Simulation summary

Fe₂AsP₃ (space group Pm); r²SCAN; energy of the nonpolar reference structure relative to the polar phase: 580 meV/atom